Computed values

Within HSE06, MnI2 [P-3m1] is found to have a max abs(m) in Mn atomic spheres of 4.63 μ_B. In the lab, MnI2 (P-3m1) shows an ordered moment of 4.6 μB (trigonal, for Mn, 1.3 K).
Sr8Fe2Ru2O13 [C2/m, #12] was studied in HSE06, where its max abs(m) in Fe atomic spheres equals 3.75 μ_B, its max abs(m) in Ru atomic spheres equals 1.06 μ_B and its max abs(m) in O atomic spheres equals 0.11 μ_B.
Fr3CoO3 [P21/m] was studied in HSE06, where its max abs(m) in Co atomic spheres equals 2.72 μ_B and its max abs(m) in O atomic spheres equals 0.34 μ_B.
VSb3(PO4)6 [P1] was studied in HSE06, where its max abs(m) in V atomic spheres equals 1.54 μ_B.
Within HSE06, Cs2TlNi2F7 [I4/mmm, #139] is found to have a max abs(m) in Ni atomic spheres of 1.75 μ_B.
BaLa4Co5O15 [P-1] was studied in HSE06, where its max abs(m) in Co atomic spheres equals 3.00 μ_B and its max abs(m) in O atomic spheres equals 0.14 μ_B.
ZnTiMo(PO4)3 [R3c, #161] was studied in HSE06, where its max abs(m) in Mo atomic spheres equals 1.64 μ_B.
Fe4As5O13 [P-1, #2] was studied in HSE06, where its max abs(m) in Fe atomic spheres equals 4.03 μ_B and its max abs(m) in O atomic spheres equals 0.15 μ_B.
Within HSE06, Cu(SO4)2 [C2/m, #12] is found to have a max abs(m) in Cu atomic spheres of 0.38 μ_B and a max abs(m) in O atomic spheres of 0.15 μ_B.
Within HSE06, Cs2SrCrI6 [C2/m, #12] is found to have a max abs(m) in Cr atomic spheres of 3.74 μ_B.
TlAgFe2Cl8 [R-3, #148] was studied in HSE06, where its max abs(m) in Fe atomic spheres equals 3.92 μ_B and its max abs(m) in Cl atomic spheres equals 0.15 μ_B.
Within HSE06, Li3Ni2PdO6 [C2/m] is found to have a max abs(m) in Ni atomic spheres of 1.44 μ_B.
MnSe2O5 [Pbcn, #60] was studied in HSE06, where its max abs(m) in Mn atomic spheres equals 4.29 μ_B.
Within HSE06, PbVO(PO4) [P-1] is found to have a max abs(m) in V atomic spheres of 1.53 μ_B.
C28H24Cu2N6O12 [P-1] was studied in HSE06, where its max abs(m) in Cu atomic spheres equals 0.75 μ_B.
Within HSE06, Cu6NiGeS8 [F-43m, #216] is found to have a max abs(m) in Ni atomic spheres of 1.44 μ_B, a max abs(m) in Cu atomic spheres of 0.16 μ_B and a max abs(m) in S atomic spheres of 0.10 μ_B.
Within HSE06, TlCdMoF6 [P-31c, #163] is found to have a max abs(m) in Mo atomic spheres of 1.76 μ_B.
K4Mg3MnF12 [Im-3m, #229] was studied in HSE06, where its max abs(m) in Mn atomic spheres equals 4.24 μ_B.
Within HSE06, Mg30ZnCoO32 [P4/mmm] is found to have a max abs(m) in Co atomic spheres of 2.61 μ_B.
Ca2ScWO6 [C2/m, #12] was studied in HSE06, where its max abs(m) in W atomic spheres equals 0.40 μ_B.
Cs2WSCl5 [I4mm, #107] was studied in HSE06, where its max abs(m) in W atomic spheres equals 0.58 μ_B.
Within HSE06, VWF6 [R-3, #148] is found to have a max abs(m) in V atomic spheres of 2.23 μ_B and a max abs(m) in W atomic spheres of 1.01 μ_B.
KCoIO6 [P312] was studied in HSE06, where its max abs(m) in Co atomic spheres equals 0.90 μ_B.
Within HSE06, CaLaFeMoO6 [Pc, #7] is found to have a max abs(m) in Fe atomic spheres of 3.96 μ_B and a max abs(m) in Mo atomic spheres of 0.96 μ_B.
K8O4Br [C2/m] was studied in HSE06, where its max abs(m) in O atomic spheres equals 0.46 μ_B.
Within HSE06, Na2BaFeV2O8 [C2/m, #12] is found to have a max abs(m) in Fe atomic spheres of 3.46 μ_B.
Within HSE06, Sr2La3CuFe4O15 [R-3m, #166] is found to have a max abs(m) in Fe atomic spheres of 3.72 μ_B, a max abs(m) in Cu atomic spheres of 0.96 μ_B and a max abs(m) in O atomic spheres of 0.10 μ_B.
Within HSE06, BaY2NiO5 [Immm, #71] is found to have a max abs(m) in Ni atomic spheres of 1.63 μ_B.
Within HSE06, CoFeF4 [P21/c] is found to have a max abs(m) in Fe atomic spheres of 3.46 μ_B and a max abs(m) in Co atomic spheres of 2.65 μ_B.
Within HSE06, Mn3Sn(PO4)4 [Pm, #6] is found to have a max abs(m) in Mn atomic spheres of 4.08 μ_B.
Within HSE06, MnBO3 [C2/c, #15] is found to have a max abs(m) in Mn atomic spheres of 3.39 μ_B.
MgFeCrO4 [P4122, #91] was studied in HSE06, where its max abs(m) in Fe atomic spheres equals 3.85 μ_B, its max abs(m) in Cr atomic spheres equals 2.39 μ_B and its max abs(m) in O atomic spheres equals 0.15 μ_B.